First-principles data

crystal, symmetry, system, method, result
Cd0.35Zn0.65SnAs2, "I-42d, #122", disordered solid solution, r2SCAN+rVV10, mean first-shell distance R for Cd–As pairs 2.62 Å; mean first-shell distance R for Zn–As pairs 2.47 Å
YN0.733S0.267, "Fm-3m, #225", disordered solid solution, r²SCAN, mean first-shell distance R for Y–N pairs 2.49 Å; mean first-shell distance R for Y–S pairs 2.69 Å
Cd0.25Mn0.75Se, "P63mc, #186", disordered solid solution, r2SCAN+rVV10, mean first-shell distance R for Cd–Se pairs 2.64 Å; mean first-shell distance R for Mn–Se pairs 2.52 Å
Nb3Sn0.75Rh0.25, "Pm-3n, #223", disordered solid solution, r²SCAN, mean first-shell distance R for Nb–Sn pairs 2.96 Å; mean first-shell distance R for Nb–Rh pairs 2.90 Å